{"formula": "diiron silicide (Fe2Si)", "sg": "P-3m1", "xc": "PET-OMat-S (machine-learned potential)", "volume of the conventional unit cell (Z = 2) [Å³]": 63.95}
{"formula": "RbNa2AuO2", "sg": "Pnnm", "xc": "MACE-MPA-0 (machine-learned potential)", "unit-cell volume (12 atoms) [Å³]": 238.0, "volume per atom [Å³]": 19.83}
{"formula": "K3Cd2Cl7", "sg": "I4/mmm", "xc": "DFT-LDA", "volume of the conventional unit cell [Å³]": 653.7, "number of formula units Z": 2}
{"formula": "Au3O", "sg": "P-31m", "xc": "r2SCAN-L", "unit-cell volume [Å³]": 129.1, "number of formula units Z": 2}